orthorhombic ordered Sr₀.₅Ca₁.₅Ge in Pmc2₁, No. 26, As_{Ge}, 2b position, fractional coordinates 0.5, 0.15, 0.28, optimal growth conditions for forming the defect by r2SCAN with HSE06 band edges -> formation energy with Fermi level in mid gap -0.11 eV
orthorhombic AgZnPS₄ in Pna2₁, No. 33, Li_{Zn}, at the chemical potential limit most favorable to the defect by r2SCAN with HSE06 band edges (remark: further charges may be stable) -> formation energy with Fermi level in mid gap -0.34 eV
monoclinic SnSiSe₃ in P2₁/c, No. 14, F_{Se}, Wyckoff position 4e (0.51, 0.72, 0.81), at the chemical potential limit most favorable to the defect by r2SCAN+rVV10 with HSE06 band edges -> formation energy with Fermi level in mid gap 1.05 eV
triclinic C₂₂H₈F₈ in P-1, No. 2, V_{C}, most favourable growth environment for this defect, position 2i, (x, y, z) = (0.37, 0.57, 0.68) by r2SCAN+rVV10 with HSE06 band edges -> formation energy with Fermi level in mid gap 0.88 eV
orthorhombic Rb₂MoO₂F₄ in Ama2, No. 40, V_{F}, 8c site (0.07, 0.38, 0.74), most favorable growth conditions for this defect by r2SCAN with HSE06 band edges -> formation energy with Fermi level in mid gap -0.38 eV
K2NiF4-type Ca2SiO4 in I4/mmm, O vacancy, site 4c at 0 0.5 0, in the growth that favours it most by r2SCAN with HSE06 band edges (remark: further charges may be stable) -> formation energy with Fermi level in mid gap 0.49 eV
tetragonal Ti₂FePtSb₂ in I-42d, No. 122, Se_{Sb}, at the chemical potential limit most favorable to the defect by r2SCAN with HSE06 band edges (remark: further charges may be stable) -> formation energy with Fermi level in mid gap 1.68 eV
tetragonal CuHg₂AlSe₄ in I-4, No. 82, V_{Hg}, 2c site (0, 0.5, 0.25), most favorable growth conditions for this defect by r2SCAN+rVV10 with HSE06 band edges -> formation energy with Fermi level in mid gap 0.99 eV
triclinic CuZn₃InS₅ in P1, No. 1, V_{Cu}, Wyck. 1a, frac. coords. 0 0 0, most defect-favoring growth limit by r2SCAN with HSE06 band edges -> formation energy with Fermi level in mid gap 0.11 eV
Janus SnSeS in P3m1, No. 156, F_{Se}, at the chemical potential limit most favorable to the defect by r2SCAN+rVV10 with HSE06 band edges (remark: further charges may be stable) -> formation energy with Fermi level in mid gap 0.04 eV
RbYS2 in R-3m, P on S's site, in the growth that favours it most by r2SCAN+rVV10 with HSE06 band edges -> formation energy with Fermi level in mid gap 1.35 eV
monoclinic Zn₂Si₂AsP₃ in C2, No. 5, C_{P}, 2b position, fractional coordinates 0, 0.74, 0.5, optimal growth conditions for forming the defect by r2SCAN with HSE06 band edges -> formation energy with Fermi level in mid gap 1.52 eV